DFT results

- alpha-As₂Se₃, positive charge carriers (holes): HSE06 with spin–orbit coupling S (300 K, doping 1e+18 cm⁻³) 563 uV/K, S (300 K, doping 1e+19 cm⁻³) 365 uV/K, S (300 K, doping 1e+20 cm⁻³) 174 uV/K, S (300 K, doping 1e+21 cm⁻³) 42 uV/K
- RbBiCr4O14 (P21/c), O vacancy, site 4e at 0.13 0.22 0.87: r2SCAN with HSE06 band edges (remark: further charges may be stable) (+2/+1) defect level above the top of the valence band 1.72 eV, (+2/+1) defect level below the bottom of the conduction band 1.71 eV
- Cs3Tl3SrBr8 (R-3m): r2SCAN+rVV10 theoretical band gap E_g 3.88 eV
- monoclinic InAgTeSe (Cc), (1 1 1̄) slab, terminated by Ag over Se and, on the other side, terminated by Te over In, Te and In: r2SCAN+rVV10 mean surface energy γ 0.42 J/m2, mean surface stress (f_xx + f_yy)/2 (tension positive) 0.2 N/m
- InSe (0001) [R3m] on top of Bi₂Te₃ (0001) [R3̄m]: r2SCAN+rVV10 work of separation per unit area 0.22 J/m2, shortest nearest-neighbour distance across the interface 3.57 Å, interfacial dipole 0.01 eV
- trigonal AuCuY₂Ge₂ (P3m1): HSE06 theoretical band gap E_g 0.00 eV
- cubic CrAg₃O₄F (P4̄3m), positive charge carriers (holes): HSE06 with spin–orbit coupling peak thermoelectric power factor per relaxation time at 300 K 15 ×10¹⁰ W/(m K² s), peak thermoelectric power factor per relaxation time at 600 K 33 ×10¹⁰ W/(m K² s), peak thermoelectric power factor per relaxation time at 900 K 44 ×10¹⁰ W/(m K² s)
- tetragonal BeHgSe₂ (I4̄2d), bromine substituting for selenium, defect formation energy minimized over growth conditions: r2SCAN with HSE06 band edges energy of defect formation with the Fermi level at the gap centre 0.41 eV
- monoclinic NiZn₂TeO₆ (C2/c): r2SCAN+U effective mass of holes at 9° to the c-axis 2.3 m_e, hole effective mass at 9° from the normal to the bc plane 9.5 m_e, m_h* (∥ b) 12 m_e
- NaYCo2F8 (Cmmm): HSE06 theoretical band gap E_g 5.03 eV
- rhombohedral AgRhBa₆ (R3̄): r2SCAN volume 51.9 Å^3/atom
- monoclinic BiGaSr₄ (C2/c): r2SCAN log-log slope of magnetic moment versus volume 0.34, bulk modulus (K) 20.5 GPa
- monoclinic Hf₃CaN₄ (C2/m): r2SCAN shear modulus of elasticity 173 GPa, Young modulus 415 GPa
- Ta3AlC2 (P63/mmc): r2SCAN magnetic moment 0.00 μ_B/atom
- Ca2ScTaO6 (P21/m), at 300 K: r2SCAN lattice thermal conductivity (κ_l) along [100] 3.9 W/m·K, b-direction phonon thermal conductivity k_ph 4.9 W/m·K, κ_L along c 3.7 W/m·K
- cubic BeIr₂Ti (Fm3̄m), Ir-193 Moessbauer spectrometry: r2SCAN iridium isomer shift referenced to metallic iridium 0.38 mm/s, Mössbauer quadrupole splitting of iridium 0.00 mm/s